DFT results

| Compound | Symmetry | System | Theory | Remark | Result |
|---|---|---|---|---|---|
| Ba2IrBiN | P4/mmm | - | r2SCAN+rVV10 | - | electrons per atom (filled shells, Ba 5p) 6.0; band centre from the Fermi level (filled shells, Ba 5p) -13.65 eV; electrons per atom (filled shells, Ir 5d) 7.6; band centre from the Fermi level (filled shells, Ir 5d) -2.43 eV; electrons per atom (filled shells, Bi 6s) 1.8; band centre from the Fermi level (filled shells, Bi 6s) -10.16 eV |
| non-crystalline As17Sb33Se50 | - | - | r2SCAN+rVV10 | a learned potential made the glass; its conductivities tend to be high | Cahill-Pohl minimum thermal conductivity at 300 K 0.28 W/(m K); Cahill-Pohl minimum thermal conductivity at high temperature 0.28 W/(m K); longitudinal speed of sound 2.32 km/s; transverse speed of sound 1.25 km/s |
| TaCoAl | Imma | - | MACE-MPA-0 (machine-learned potential) | - | lowest optical phonon at the zone centre (negative if imaginary) 62.99 cm⁻¹ |
| C10H5BrF6O3S | P-1 | - | r2SCAN+rVV10 | - | electron density of states mass 9.3 m_e; effective density of conduction states at 300 K 7.1e+20 per cm³; distance to the next conduction band 0.23 eV; hole mass 9.6 m_e; hole density of states mass 8.1 m_e; effective density of valence states at 300 K 5.7e+20 per cm³ |
| SrRuCuGe2 | I-4m2 | - | DFT-r2SCAN | - | unscreened plasma energy of free electrons 4.02 eV; least unscreened plasma energy over polarisations 3.25 eV; lowest plasmon 15.05 eV; plasmonic quality −ε1/ε2 at 633 nm 0.01; sunlight absorbed by an opaque piece 47 %; daylight through a 10 nm film 35 % |
| Na2O(110) (Fm-3m)/Bi2O2Se(103) (I4/mmm), fit 2 | - | - | r2SCAN+rVV10 with HSE06 band edges | - | valence offset (film less substrate) -1.14 eV; conduction offset (film less substrate) 1.51 eV |
| monolayer HfSe2 on Pd(111) | - | - | r2SCAN+rVV10 | - | unrelaxed work of separation 1.16 J/m²; spacing 2.33 Å; work function of the contact 5.33 eV; change of vacuum level on adding the sheet -0.292 eV |
| NbFeB | P-62m | - | DFT-r2SCAN | - | formation energy -0.51 eV/atom |
| non-crystalline (Al2O3)0.75(La2O3)0.25 | - | - | r2SCAN+rVV10 | a learned potential made the glass | mean Born charge (Al) 2.71 e; mean Born charge (La) 3.95 e; mean Born charge (O) -2.01 e |
| TaNb3B4 | Cm | - | DFT-HSE06 | - | lowest optical phonon at the zone centre (negative if imaginary) 183.1 cm⁻¹ |
| Ba6Bi3O2 | I4/mmm | - | r2SCAN+rVV10 | - | states at the Fermi level 0.54 per eV per atom |
| CuZnP4O12 | C2/c | - | r2SCAN+U | - | volume 11.7 Å³/atom |
| CdSb2O6 | P-31m | (0001) surface | r2SCAN+rVV10 | may be polar | surface energy 1.91 J/m2 |
| Ta5Nb4 | Fmmm | - | OFR2 | doubtful: it includes the strain energy of another functional's geometry | formation energy 0.00 eV/atom |
| (011) CsSmSiS4 surface | P212121 | outermost layer a half-occupied layer of S, subsurface a half-occupied layer of Sm, S, Si, a half-occupied layer of S and S | r2SCAN+rVV10 | 4f levels left out | filled surface states above valence top 0.28 eV; tensile surface stress averaged over directions 0.1 N/m |
| C7H7N3O2S | P-1 | - | r2SCAN+rVV10 | - | gap slope with pressure -88.6 meV/GPa; theoretical gap slope with log volume 1.05 eV; theoretical least direct gap slope with log volume 1.01 eV; hydrostatic bulk modulus 11.9 GPa |